Calculated properties

| Formula | Space group | Method | Remark | B/G | Longitudinal wave velocity [km s⁻¹] | Transverse speed of sound [km s⁻¹] | Average speed of sound [km s⁻¹] | T_Debye [K] | Glass limit of κ_lat [W/m·K] |
|---|---|---|---|---|---|---|---|---|---|
| orthorhombic GeLa3S2 | Immm, no. 71 | r²SCAN+rVV10 | metallic, and in good metals electrons carry most of the heat | 1.71 | 4.85 | 2.78 | 3.09 | 306 | 0.64 |
| tetragonal Hf2Mg2Ti | I4/mmm, no. 139 | r²SCAN | metallic, and in good metals electrons carry most of the heat | 1.55 | 4.32 | 2.55 | 2.82 | 303 | 0.68 |
| hexagonal ordered Ba0.5Sr0.5Pd2In | P-6m2, no. 187 | r²SCAN | metallic, and in good metals electrons carry most of the heat | 2.32 | 3.29 | 1.72 | 1.93 | 196 | 0.44 |
| tetragonal Al8Zn | I4/mmm, no. 139 | r²SCAN | metallic, and in good metals electrons carry most of the heat | 2.01 | 6.85 | 3.75 | 4.18 | 496 | 1.3 |
| rhombohedral La3O6Sn | R-3, no. 148 | r²SCAN | - | 3.05 | 5.28 | 2.52 | 2.84 | 325 | 0.85 |
| monoclinic Fe2Pd8Sb | C2/m, no. 12 | r²SCAN | metallic, and in good metals electrons carry most of the heat | 3.54 | 4.59 | 2.08 | 2.34 | 282 | 0.80 |
| Zr2TiInN | P4/mmm | r²SCAN | metallic, and in good metals electrons carry most of the heat | 2.79 | 5.65 | 2.78 | 3.13 | 361 | 0.94 |
| tetragonal Al2CGe2Y2 | I4/mmm, no. 139 | r²SCAN | metallic, and in good metals electrons carry most of the heat | 1.40 | 6.05 | 3.66 | 4.05 | 459 | 1.1 |
| tetragonal BaLaSb | I4/mmm, no. 139 | r²SCAN+rVV10 | metallic, and in good metals electrons carry most of the heat | 2.00 | 3.14 | 1.72 | 1.92 | 170 | 0.32 |
| monoclinic C20H15AuN2Sn | C2/c, no. 15 | r²SCAN+rVV10 | - | 3.03 | 3.14 | 1.50 | 1.69 | 223 | 0.67 |
| monoclinic C4H10Cu2I2N2 | C2/c, no. 15 | r²SCAN+rVV10 | - | 1.66 | 2.98 | 1.72 | 1.91 | 253 | 0.71 |
| monoclinic AgGaO5Se | C2/c, no. 15 | r²SCAN | - | 2.89 | 4.85 | 2.36 | 2.65 | 341 | 1.0 |
| rhombohedral Cr8Cu3GeS16 | R3m, no. 160 | r²SCAN | metallic, and in good metals electrons carry most of the heat | 2.39 | 6.02 | 3.12 | 3.49 | 402 | 1.0 |
| orthorhombic GeNi2Sc2 | Immm, no. 71 | r²SCAN | metallic, and in good metals electrons carry most of the heat | 2.80 | 5.59 | 2.75 | 3.09 | 367 | 0.99 |
| LaNiAl9 | P63/mmc | r²SCAN | metallic, and in good metals electrons carry most of the heat | 2.59 | 5.92 | 2.99 | 3.35 | 383 | 0.98 |
| tetragonal ordered In0.75Al0.25Sb | I-42m, no. 121 | r²SCAN+rVV10 | - | 1.98 | 3.90 | 2.14 | 2.39 | 221 | 0.44 |
| Ta2NbMn3 | P4/mmm | r²SCAN | metallic, and in good metals electrons carry most of the heat | 2.03 | 5.80 | 3.16 | 3.53 | 434 | 1.2 |
| SnGeS2 | Pmn21 | r²SCAN+rVV10 | - | 1.38 | 3.67 | 2.23 | 2.46 | 259 | 0.56 |
| CaVF6 | P-1 | r²SCAN+U | - | 0.58 | 3.14 | 2.27 | 2.45 | 296 | 0.70 |
| tetragonal CrMn2Rh9 | P4/mmm, no. 123 | r²SCAN | metallic, and in good metals electrons carry most of the heat | 1.77 | 5.98 | 3.39 | 3.77 | 470 | 1.2 |
| orthorhombic Cu3La4Rh | Pmm2, no. 25 | r²SCAN | metallic, and in good metals electrons carry most of the heat | 5.05 | 3.16 | 1.25 | 1.42 | 145 | 0.37 |
| YAgZnAl | F-43m | r²SCAN | metallic, and in good metals electrons carry most of the heat | 2.83 | 4.51 | 2.21 | 2.48 | 278 | 0.70 |
| Ca19Ag8N7 | Fm-3m | r²SCAN | metallic, and in good metals electrons carry most of the heat | 2.17 | 4.52 | 2.42 | 2.70 | 285 | 0.66 |
| orthorhombic chromium trifluoride | Pnma, no. 62 | r²SCAN+U | - | 0.98 | 5.30 | 3.48 | 3.81 | 496 | 1.3 |
| cubic FeNiO6Sr2 | Fm-3m, no. 225 | r²SCAN+U | metallic, and in good metals electrons carry most of the heat | 1.62 | 6.83 | 3.97 | 4.41 | 586 | 1.6 |
| tetragonal AlMn2Zr3 | P4/mmm, no. 123 | r²SCAN | metallic, and in good metals electrons carry most of the heat | 1.71 | 5.23 | 3.00 | 3.33 | 372 | 0.88 |
| hexagonal CuSc6Sn2 | P-62m, no. 189 | r²SCAN | metallic, and in good metals electrons carry most of the heat | 2.12 | 5.05 | 2.72 | 3.03 | 320 | 0.73 |
| orthorhombic AgAuO4Pt | Imma, no. 74 | r²SCAN | - | 6.28 | 3.86 | 1.40 | 1.59 | 198 | 0.65 |
| SrMgAgGe2 | I-4m2 | r²SCAN | metallic, and in good metals electrons carry most of the heat | 1.45 | 4.55 | 2.73 | 3.02 | 320 | 0.71 |
| hexagonal AsC2GaSc4 | P-6m2, no. 187 | r²SCAN | metallic, and in good metals electrons carry most of the heat | 1.55 | 6.68 | 3.93 | 4.36 | 507 | 1.2 |
| hexagonal SrTl2 | P6_3/mmc, no. 194 | r²SCAN | metallic, and in good metals electrons carry most of the heat | 1.61 | 2.66 | 1.55 | 1.72 | 162 | 0.32 |
| monoclinic GaO8Se2Tl | C2/m, no. 12 | r²SCAN | - | 1.76 | 3.65 | 2.08 | 2.31 | 277 | 0.71 |